Calculated properties

compound; space group; functional; states at the Fermi level [per eV per atom]
AuLa₄Pt₂; I4₁/amd, #141; r²SCAN; 1.09
Ca₂Ge₂OSc₂; I4/mmm, #139; r²SCAN; 0.097
BaCu₂Sn; R3̄m, #166; r²SCAN; 0.33
Bi₂La₄N₂S; C2/m, #12; r²SCAN+rVV10; 0.22
Pd₂Te₃Ti; P2₁/m, #11; r²SCAN+rVV10; 0.69
InRbTe₃Yb; Cmcm, #63; r²SCAN+rVV10; 0.54
CCaIrRh₂; P4/mmm, #123; r²SCAN; 0.68
Ni₆Pt₅V; Immm, #71; r²SCAN; 1.00
Ca3MgIn12; P4/mmm; r²SCAN; 0.39
AgCa₂Sn₈; P4/mmm, #123; r²SCAN; 0.46
Cr₄CuGeS₈; F4̄3m, #216; r²SCAN; 0.11
AgMgY₄Zn₂; R3̄m, #166; r²SCAN; 0.72